Simulation summary

formula & symmetry & system & experimental value & theory & remark & result \\
\hline
Mo$_{5}$Al$_{22}$ (110) surface & Fdd2, no. 43 & top layer half a plane of Al, then 3 Al (out of MoAl$_{3}$), MoAl (out of MoAl$_{3}$), Al, 3 Al (out of 5 Al), Al (out of MoAl) and MoAl & - & DFT (r2SCAN) & - & E$_{vac}$ − E$_{F}$ 4.4 eV \\
NaS$_{2}$ & I$\bar{4}$2d, no. 122 & for T = 300 K & - & DFT (r2SCAN) & - & intragrain lattice thermal conductivity along a for a grain size of 100 nm 0.63 W/(m·K); κ$_{L}$ along b in a single 100 nm grain 0.63 W/(m·K); lattice thermal conductivity along the c axis within a single 100 nm grain 0.49 W/(m·K) \\
LuNiGe & Pnma, no. 62 & - & - & DFT (r2SCAN) & - & average imaginary part of the interband relative permittivity (800–2500 nm) 19 \\
FrGaP & Immm & - & - & r2SCAN+rVV10 & - & average volume per atom 33 A^3/atom \\
CsKSn$_{2}$O$_{3}$ & R$\bar{3}$m, no. 166 & - & - & r2SCAN+rVV10 & - & theoretical band gap 1.3 eV \\
CdAl2SnO6 & R3 & neutral Al vacancy (site 1 of 2), 40-atom cell & - & hybrid DFT (HSE06) & - & theoretical maximum gap around the Fermi energy 1.995 eV; theoretical gap between the highest occupied and lowest unoccupied levels 1.262 eV; net spin magnetization integrated over the cell 3 μB; largest atomic spin magnetic moment 0.575 μB \\
Ruddlesden–Popper K$_{3}$Cd$_{2}$F$_{7}$ & I4/mmm, no. 139 & - & - & r2SCAN shifted to the HSE06 gap & - & long-wavelength limit of the optical refractive index n$_{∞}$ 1.44; electronic part of the relative permittivity (ε$_{el}$) 2.08; real part of the complex refractive index at 589 nm 1.45; long-wavelength birefringence 0.002; Δn(589 nm) 0.002; Abbe number 76 \\
NbSe$_{2}$Br$_{2}$ & C2/m, no. 12 & - & - & r2SCAN+rVV10 shifted to the HSE06 gap & - & long-wavelength limit of the optical refractive index n$_{∞}$ 2.63; electronic part of the relative permittivity (ε$_{el}$) 6.90; real part of the complex refractive index at 589 nm 2.86; long-wavelength birefringence 0.246; Δn(589 nm) 0.352; E$_{onset}$ (direct absorption, α = 1/μm) 1.83 eV \\
Mg$_{4}$Cu & I4/m, no. 87 & - & - & DFT (r2SCAN) & - & spectral reflectance R(λ) at 450 nm 88 %; spectral reflectance R(λ) at 550 nm 87 %; spectral reflectance R(λ) at 633 nm 86 %; spectral reflectance R(λ) at 650 nm 86 % \\
KCdCrF6 & P-31c & - & - & r2SCAN+U & - & main component V$_{zz}$ of the EFG tensor at Cr 0.33 ×10²¹ V/m²; asymmetry parameter of the electric field gradient at Cr 0.00; unsigned quadrupole coupling constant (QCC) of Cr 1.21 MHz; maximum chromium nuclear quadrupole resonance (NQR) frequency 0.607 MHz; main component V$_{zz}$ of the EFG tensor at F 6.96 ×10²¹ V/m²; asymmetry parameter of the electric field gradient at F 0.87 \\
FeZn$_{3}$O$_{4}$ & Amm2, no. 38 & parallel (FM) spin order & - & PBEsol+U & - & average volume per atom 11 A^3/atom \\
CsCaP & P4/nmm & +1% biaxial strain in the (001) plane & - & r2SCAN+D4 & - & softest optical mode frequency at q = 0 (negative if unstable) 49.11 cm-1; ε$_{∞}$ (isotropic average) 5.269; long-wavelength index of refraction (isotropic average) 2.296; birefringence (n$_{e}$ − n$_{o}$) -0.054 \\
Rb$_{2}$LiVS$_{4}$ & Fddd, no. 70 & - & - & r2SCAN+rVV10 & - & E$_{hull}$ 0.0 meV/atom; cohesive energy per atom 3.95 eV per atom; volumetric mass density 2.73 g cm⁻³ \\
YB$_{12}$(100) (Fm$\bar{3}$m)/HfMo$_{2}$(100) (Fd$\bar{3}$m) interface & - & - & - & r2SCAN+rVV10 & - & work of separation 6.15 J/m²; minimum interfacial distance 2.30 Å; contact potential difference 1.65 eV \\
Ba2ZnB6O12 & P-1 & - & - & DFT (r2SCAN) & - & electron Fröhlich coupling constant 3.28; electron-polaron binding energy E$_{b}$ 166 meV; electron polaron mass 1.3 m_0; Fröhlich polaron coupling constant for holes 7.87; average ħω_LO 48 meV \\
amorphous Ge33As8Te59 & - & - & - & DFT (r2SCAN) & a learned potential made the glass & static relative permittivity ε$_{r}$ 21.378 \\
Pd$_{2}$In$_{3}$Ga & Pn$\bar{3}$m, no. 224 & - & - & DFT (r2SCAN) & doubtful & D(E) averaged from about 0.4 eV below to about 0.4 eV above E$_{F}$ 0.322 states/eV per atom \\
BaRuO$_{4}$ & P2$_{1}$/c, no. 14 & - & - & DFT (r2SCAN) & - & Pugh's ductility index (B/G) 2.65; longitudinal acoustic velocity 3.88 km/s; v$_{t}$ 1.95 km/s; average speed of sound 2.18 km/s; characteristic Debye temperature Θ 251 K; minimum lattice contribution to the thermal conductivity 0.65 W/(m·K) \\
fluorite-type PtIn$_{2}$ & - & - & a = 6.36 Å (CaF2 type), density = 10.94 g/cm³ (damiaoite, given as specific gravity) & DFT (r2SCAN) & - & unit-cell parameter a 6.406 Å; volumetric mass density 10.73 g cm⁻³; mean nearest-neighbour distance 2.774 Å; shortest center-to-vertex distance in the In coordination polyhedron 2.774 Å; maximum first-shell bond length around indium 2.774 Å \\
FeNbO4 & C2/m & - & - & r2SCAN+U & - & Pugh's ductility index (B/G) 2.88; longitudinal acoustic velocity 7.51 km/s; v$_{t}$ 3.65 km/s; average speed of sound 4.11 km/s; characteristic Debye temperature Θ 522 K; minimum lattice contribution to the thermal conductivity 1.5 W/(m·K) \\
SrAg2O4 & I41/a & holes & - & r2SCAN with spin–orbit coupling & The undoped crystal's own electrons and holes change the coefficient by 10 μV/K or more up to 10¹⁹ per cm³ at 900 K, and the second set's often at heavier doping and lower temperature too. Those values hang on the gap, and on giving electrons and holes the same relaxation time. r2SCAN usually makes a gap too narrow. HSE06 gives these bands a gap of 2.47 eV; The holes are so heavy that they may hop rather than move in bands, which the calculation assumes & S at carrier concentration 1e+18 cm⁻³ and T = 900 K 377 μV K⁻¹; S at carrier concentration 1e+19 cm⁻³ and T = 900 K 681 μV K⁻¹; S at carrier concentration 1e+20 cm⁻³ and T = 900 K 493 μV K⁻¹; S at carrier concentration 1e+21 cm⁻³ and T = 900 K 295 μV K⁻¹ \\
Ba3Rh4Ga4 & I-43m & - & - & DFT (r2SCAN) & - & elastic stiffness C11 118 GPa; elastic stiffness C12 62.2 GPa; elastic stiffness C44 28.5 GPa \\
Nb$_{2}$CS MAX phase (10$\bar{1}$1) surface & - & top layer Nb, then C and, on the other side, top layer S, then Nb and C & - & DFT (r2SCAN) & - & surface energy γ̄ (mean of top and bottom surfaces) 1.65 J/m²; average of the principal surface stresses (mean of both faces, tension positive) 2.8 N/m \\
CrAu$_{3}$ & I4/mmm, no. 139 & - & - & DFT (r2SCAN) & - & ρλ figure of merit along the worst transport axis 41.7 ×10⁻¹⁶ Ω m² \\